Computed values

compound & symmetry & system & functional & result \\
\hline
tetragonal TaHfBa$_{2}$O$_{6}$ & #123 & +1% biaxial strain in the (110) plane & DFT (r2SCAN) & lattice constant a 5.852 angstrom; c-axis lattice parameter 4.171 angstrom; calculated density 8.489 g cm⁻³; mean nearest-neighbour distance 2.228 angstrom; min. O–1NN distance 2.020 angstrom; longest O bond length in the first coordination shell 2.114 angstrom \\
orthorhombic PtLa$_{4}$Te$_{3}$ & #65 & - & r2SCAN+rVV10 & ratio of absorption cross-section to particle volume for a small sphere suspended in water at wavelengths of 400 to 700 nm 10 μm²/μm³; ratio of absorption cross-section to particle volume for a small sphere suspended in water at wavelengths of 700 to 1350 nm 14 μm²/μm³ \\